Calculated properties

Ni$_{2}$La$_{2}$I (P-6m2, #187) was studied in r²SCAN+rVV10, where its intraband plasma frequency equals 2.38 eV, its Fermi velocity v$_{F}$ (rms) equals 2.54 ×10⁵ m/s, its product of resistivity and mean free path equals 23.0 ×10⁻¹⁶ Ω m², its minimum plasma frequency equals 1.45 eV, its ω$_{p}$,max equals 2.72 eV and its product of bulk resistivity and mean free path (ρ$_{0λ}$) along the optimal axis equals 17.7 ×10⁻¹⁶ Ω m².
Within r²SCAN with hybrid band edges, the interface between a-B$_{0.7}$Y$_{0.3}$O$_{1.5}$ and GaN (remark: a learned potential made the glass) is found to have a ΔE$_{v}$ (barrier for holes) of 1.546 eV.
CaMgGe (Pnma) (at 300 K) was studied in r²SCAN, where its median mean free path of heat carriers equals 26 nm, its median group speed of heat-conducting phonon modes equals 3.0 km s⁻¹ and its median lifetime of heat-carrying phonons equals 9.0 ps.
A (110) slab of ZrTe$_{2}$ (zirconium ditelluride) (C2/m, #12) (10.7 Å thick film) was studied in HISS (remark: doubtful), where its density of electronic states g(E) within roughly 0.2 eV on either side of the Fermi level equals 0.249 states/eV per atom.
TiMnBa$_{2}$O$_{6}$ (Fm-3m, #225) was studied in r²SCAN+U, where its (V$_{xx}$ − V$_{yy}$)/V$_{zz}$ at the Ti site equals 0.00, its magnitude of e²qQ/h at the Ti site equals 0.054 MHz, its Ti NQR frequency ν$_{NQR}$ (highest line) equals 0.012 MHz, its V$_{zz}$(O) equals 8.90 ×10²¹ V/m², its (V$_{xx}$ − V$_{yy}$)/V$_{zz}$ at the O site equals 0.00 and its magnitude of e²qQ/h at the O site equals 5.51 MHz.
Within r²SCAN, CuRhY$_{2}$ (Amm2, #38) is found to have a bandwidth of hyperbolic dispersion of 0.00 eV and an interband ε$_{2}$ averaged over 800–2500 nm of 33.
C$_{11}$H$_{19}$NO$_{5}$ (P2$_{1}$, #4) was studied in r²SCAN+rVV10 shifted to the HSE06 gap, where its refractive index extrapolated to infinite wavelength equals 1.57, its optical permittivity ε$_{opt}$ equals 2.48, its n(589 nm) equals 1.59, its double refraction at long wavelengths equals 0.015, its refractive-index anisotropy at 589 nm equals 0.016 and its Abbe no. equals 65.
Within PBEsol, Pt$_{5}$Co (P4/mmm, #123) is found to have a current-weighted MFP at 300 K of 6.8 nm and a current polarization (j$_{maj}$ − j$_{min}$)/(j$_{maj}$ + j$_{min}$) of 27 %.
Ir4Co3Ni3 (P4/mmm) (1 + 1 superlattice) was studied in MGGAC (remark: doubtful), where its magnetization M equals 1.13 Bohr magnetons per atom.
Within r²SCAN, Ga$_{2}$Pd$_{2}$Hf (Pmmn, #59) is found to have a heat of formation of -0.61 eV per atom.
Within r²SCAN, ZnRh$_{4}$Si$_{2}$ (P4/mmm, #123) is found to have a N_4d(E$_{F}$) of Rh in states/(eV·Rh atom) of 0.38, a N_3d(E$_{F}$) of Zn in states/(eV·Zn atom) of 0.013 and a N_3p(E$_{F}$) of Si in states/(eV·Si atom) of 0.16.
ZrYSr$_{2}$O$_{6}$ (P2$_{1}$/c, #14) was studied in r²SCAN, where its intraband plasma frequency equals 0.81 eV, its Fermi velocity v$_{F}$ (rms) equals 0.77 ×10⁵ m/s, its product of resistivity and mean free path equals 61.8 ×10⁻¹⁶ Ω m², its minimum plasma frequency equals 0.81 eV, its ω$_{p}$,max equals 0.82 eV and its product of bulk resistivity and mean free path (ρ$_{0λ}$) along the optimal axis equals 60.9 ×10⁻¹⁶ Ω m².
Within HSE06, NaMgInBr6 (P-31c) is found to have a calculated minimum direct energy gap of 3.87 eV and a calculated energy gap including spin-orbit interaction of 3.79 eV.
RhZnBa$_{2}$O$_{6}$ (Fm-3m, #225) (300 K) was studied in r²SCAN, where its frequency ω at which the normalized cumulative κ$_{L}$ reaches 50% equals 79 1/cm and its frequency ω at which the normalized cumulative κ$_{L}$ reaches 90% equals 274 1/cm.
Within r²SCAN, InPd$_{4}$Ca$_{2}$As$_{3}$ (P-4m2, #115) is found to have an intensity reflection coefficient at 450 nm of 30 %, an intensity reflection coefficient at 550 nm of 51 %, an intensity reflection coefficient at 633 nm of 60 % and an intensity reflection coefficient at 650 nm of 61 %.
An O–N defect pair (O$_{\mathrm{C}}$–N$_{\mathrm{C}}$) in C (carbon) (Fd-3m, #227) was studied in HSE06 (remark: shallow levels aren't counted), where its maximum stable defect charge q equals 1 e and its min. stable charge state equals -1 e.
Electrons in SrGa$_{2}$Se$_{4}$ (strontium selenogallate) (Cccm, #66) was studied in r²SCAN+SOC, where its Seebeck coefficient S at T = 900 K and doping concentration 1e+18 cm⁻³ equals -529 μV K⁻¹, its Seebeck coefficient S at T = 900 K and doping concentration 1e+19 cm⁻³ equals -335 μV K⁻¹, its Seebeck coefficient S at T = 900 K and doping concentration 1e+20 cm⁻³ equals -169 μV K⁻¹ and its Seebeck coefficient S at T = 900 K and doping concentration 1e+21 cm⁻³ equals -74 μV K⁻¹.
Al$_{2}$MgGeO$_{6}$ (R3, #146) was studied in PBEsol, where its heat of formation equals -2.69 eV per atom.
Sn$_{3}$As$_{2}$P (I4/mmm, #139) was studied in r²SCAN, where its 5s orbital population per Sn atom (occupied states) equals 1.6, its Sn 5s-band center vs. E$_{F}$ (occupied states) equals -6.85 eV, its 5p orbital population per Sn atom (occupied states) equals 2.1, its 4s orbital population per As atom (occupied states) equals 1.7, its As 4s-band center vs. E$_{F}$ (occupied states) equals -10.88 eV and its 4p orbital population per As atom (occupied states) equals 3.6.
Within r²SCAN+rVV10, C$_{12}$H$_{13}$ClN$_{2}$OS (P-1, #2) is found to have a V$_{zz}$(O) of -15.7 ×10²¹ V/m², a (V$_{xx}$ − V$_{yy}$)/V$_{zz}$ at the O site of 0.07, a magnitude of e²qQ/h at the O site of 9.69 MHz, an O NQR frequency ν$_{NQR}$ (highest line) of 2.90 MHz, a V$_{zz}$(S) of 19.9 ×10²¹ V/m² and a (V$_{xx}$ − V$_{yy}$)/V$_{zz}$ at the S site of 0.80.
Ga$_{5}$RuLa (P4/mmm, #123) was studied in PET-OMAD-S (machine-learned potential), where its elastic constant C$_{44}$ equals 53.91 GPa, its Poisson's ratio (Voigt–Reuss–Hill average) equals 0.264, its longitudinal sound speed in the polycrystalline material equals 4.547 km s⁻¹, its polycrystalline shear wave velocity equals 2.575 km s⁻¹ and its Debye characteristic temperature from elastic data equals 320.4 K.
CuCoVTiCa (P4/nmm, #129) was studied in r²SCAN, where its volumetric mass density equals 5.09 g/cc, its E$_{hull}$ (compound itself excluded from the hull) equals 239 meV atom⁻¹, its cohesive energy equals 3.98 eV per atom and its total DOS at the Fermi energy equals 0.48 per eV per atom.
La$_{2}$O$_{3}$ (0001) [P-3m1]/AlP (111)A [F-43m] was studied in r²SCAN+rVV10 with HSE06 band edges, where its VBO (La$_{2}$O$_{3}$ relative to AlP) equals -2.72 eV and its CBO (La$_{2}$O$_{3}$ relative to AlP) equals 0.28 eV.
Within r²SCAN+rVV10, Ra$_{2}$IBrF$_{2}$ (P4mm, #99) is found to have a m$_{e}$* of 0.48 m_0.
Within r²SCAN+rVV10, V$_{2}$TaHg$_{2}$S$_{6}$ (P-1, #2) is found to have a D(E$_{F}$) of 0.33 per eV per atom.
Zr$_{8}$SeS$_{3}$ (Imm2, #44) was studied in r²SCAN, where its cell volume per atom equals 20.8 A^3/atom.
Within r²SCAN, a Zn$_{3}$Co(01-12) slab (R3, #146) is found to have a surface energy σ of 1.35 J/m^2.
Within r²SCAN, Am$_{2}$Al$_{2}$SiO$_{7}$ (P2$_{1}$, #4) is found to have a magnetization M of 1.17 Bohr magnetons per atom.
Within HSE06, Ag2SbF8 (C2/m) is found to have a calculated energy gap for one spin direction of 3.76 eV.
Al$_{3}$Pt$_{2}$Hf (Pmc2$_{1}$, #26) was studied in r²SCAN, where its electronic density of states N(E$_{F}$) with SO coupling equals 0.41 per eV per atom and its SOC-corrected cohesive energy equals 5.47 eV per atom.
Within r²SCAN, Rh$_{3}$Zr$_{4}$Ge (Pm, #6) is found to have a modulus of rigidity of 42.7 GPa, a modulus of elasticity of 117 GPa, a Poisson's ratio (μ) of 0.37, a volumetric mass density of 8.36 g/cc, a bulk modulus (K) of 150 GPa and a universal anisotropy index A^U of 1.2.
K$_{3}$VO$_{4}$ (potassium orthovanadate) (I-42m, #121) was studied in r²SCAN, where its energy above hull (E$_{hull}$) equals 71 meV atom⁻¹, its cohesive energy equals 4.62 eV per atom and its volumetric mass density equals 2.40 g/cc.